Calculated properties

monoclinic GeSi2O6 [C2, no. 5] / WC / unit-cell volume: 223.1 Å³ / number of formula units Z: 2
orthorhombic Sb2Se3 [Pnma, no. 62] / PBE+D3(BJ) / volume of the conventional unit cell (Z = 4): 528.7 Å³
monoclinic Hf2Ti2N3 [C2/m, no. 12] / SevenNet-0 (machine-learned potential) / cell volume (14 atoms): 170.6 Å³
triclinic ScSiO2(PO4) [P1, no. 1] / PBE0 / unit cell volume: 136.8 Å³ / number of atoms in the cell: 9
monoclinic Li2MgCr2O5 [C2, no. 5] / r²SCAN+U / volume of the conventional unit cell (Z = 4): 349.6 Å³
hexagonal SrCd3Al2 [P6/mmm, no. 191] / HSE06 hybrid DFT / unit cell volume: 143.3 Å³ / number of atoms in the cell: 6 / volume per atom: 23.89 Å³
monoclinic CaTb3Mn4O12 [Pm, no. 6] / PBE+U / unit-cell volume (Z = 1): 230.2 Å³ / volume per atom: 11.51 Å³
orthorhombic In2Al2NP3 [Pmm2, no. 25] / r²SCAN+SOC / volume of the conventional unit cell (Z = 1): 159.6 Å³
cubic Li2Pd3B [P4332, no. 212] / r²SCAN+D4 / conventional cell volume (24 atoms): 307.4 Å³
1T-ZrSe2 [P-3m1, no. 164] / GFN1-xTB (tight binding) (remark: doubtful: it relaxed to a cell whose proportions differ from the given one's by over 8%) / conventional cell volume (3 atoms): 73.29 Å³
Cs2Bi2MnS5 [Pnma] / r²SCAN+rVV10 / cell volume V: 1193 Å³ / number of formula units Z: 4
monoclinic SrMgBi4O8 [Cm, no. 8] / rev-vdW-DF2 / conventional cell volume (Z = 2): 478.7 Å³